Calculated properties

According to DFT-r2SCAN, ThRu3C (Pm-3m) has a unscreened plasma energy of free electrons of 4.79 eV, a lowest plasmon of 12.79 eV, a sunlight absorbed by an opaque piece of 50 %, a daylight through a 10 nm film of 27 % and a mean interband ε2 from 800 to 2500 nm of 24.
At the DFT-PBEsol level, Li₉NTe₃ (Pm-3m) shows a formation energy of -0.84 eV/atom.
At the DFT-PBEsol level, AgNi₂Pt₂Ru₃ (I4mm) shows a volume of 13.4 Å³/atom.
According to DFT-r2SCAN, AlO₈RbTi₃ (Cm) has an energy above hull of 21 meV/atom, a cohesive energy of 6.35 eV/atom and a density of 4.28 g/cm³.
At the DFT-r2SCAN level, Fe₂Zn (Cmcm) shows a density of 7.96 g/cm³, an energy above competing phases of 51 meV/atom, a cohesive energy of 3.56 eV/atom and a states at Fermi level of 0.51 per eV per atom.
According to DFT-r2SCAN, cubic cesium perchlorate (F-43m) (remark: signs depend on the cell's orientation) has a piezoelectric stress coefficient (e14) of 0.03 C/m².
According to r²SCAN+rVV10, BC₅Cl₃O₁₀ (P1) has a hole self-trapping energy of 0.51 eV and a depth of the self-trapped hole's level of 2.32 eV.
According to r²SCAN+rVV10, BaSbSc (P4/nmm) has a colour CIELAB (L*) of 58, a colour CIELAB (a*) of 5, a colour CIELAB (b*) of -9 and a colour CIELAB (C*) of 10.
At the rev-vdW-DF2 level, neutral antisite germanium on the vanadium sublattice (13-fold site) in Ge₂PV₆ (P31m) (relative to the pure elements, supercell of 27 atoms) (remark: doubtful: it includes the strain energy of another functional's geometry) shows a formation energy of 2.07 eV.
At the r²SCAN+rVV10 level, C₇H₁₃CoN₆ (P2₁/m) shows an elastic constant (C44) of 4.5 GPa, an elastic constant (C55) of 7.1 GPa, an elastic constant (C66) of 0.8 GPa, an elastic constant (C15) of 4.2 GPa, an elastic constant (C25) of 1.8 GPa and an elastic constant (C35) of -0.3 GPa.
According to r²SCAN+rVV10, a-Al₂O₃-Y₂O₃-SiO₂ (36 mol% Al₂O₃ and 24 mol% Y₂O₃, balance SiO₂) (remark: a learned potential made the glass; this method failed its lab check; its conductivities tend to be low) has a Allen-Feldman thermal conductivity at 300 K of 0.906 W/(m K) and a thermal diffusivity at 300 K of 0.409 mm²/s.
According to r²SCAN+rVV10 shifted to the HSE06 gap, C24H24N4O4Si (P-1) has an onset of direct absorption at 1 per μm of 4.07 eV, a calculated onset above band gap of 0.01 eV, an onset of direct absorption at 10 per μm of 4.10 eV, a direct absorption at 589 nm of 0.00 per μm and an efficiency of an ideal solar cell 0.5 μm thick by direct absorption of 0.0 %.